Calculated properties

| compound | space group | system | functional | remark | HSE06 diffusion barrier for interstitial copper along the most favourable path [eV] |
|---|---|---|---|---|---|
| Al1 Ga2 N3 | Imm2, no. 44 | - | HSE06 (on a learned potential's structures, which DFT didn't relax again where its forces were small, with any size correction from that potential's own relaxations, and in HSE06's lattice) | here with no correction for the supercell's size | 1.695 |
| ordered Mg<sub>0.2</sub>Zn<sub>0.8</sub>O | Cmc2<sub>1</sub>, no. 36 | ion: Cu, by: interstitial, directions: 1 | a search for hops corrected in HSE06 (with a learned potential, which alone relaxed some or all structures) | - | 0.361 |